DFT results

trigonal Br6CrCs2Li in P-3m1, no. 164, (11-20) face, 11.2 Å thick film by vdW-DF2 -> max. atomic spin moment ms 2.850 μB
tetragonal Ag2BaGaGe in P4/nmm, no. 129 by DFT-r2SCAN -> barium electric field gradient (Vzz) 3.39 ×10²¹ V/m², (Vxx − Vyy)/Vzz at the Ba site 0.00, absolute value of eQV_zz/h at the barium nucleus 19.3 MHz, highest zero-field quadrupole resonance frequency of the Ba nuclei 9.67 MHz, gallium electric field gradient (Vzz) -2.52 ×10²¹ V/m², (Vxx − Vyy)/Vzz at the Ga site 0.00
rutile SnO2 in P42/mnm, Zn on Sn's site next to Zn on Sn's site by PBE0 (remark: the host may rearrange around Zn_Sn–Zn_Sn(0)) -> binding energy Eb for (Zn(Sn)-Zn(Sn))[0] formed from Zn(Sn)[0] + Zn(Sn)[0] (energy released on pairing) 1.94 eV
ScZnGe in Pnma by DFT-r2SCAN -> Sc 3d PDOS at EF (states/eV/Sc atom) 1.36, Zn 3d PDOS at EF (states/eV/Zn atom) 0.016, Ge 4s PDOS at EF (states/eV/Ge atom) 0.013, Ge 4p PDOS at EF (states/eV/Ge atom) 0.12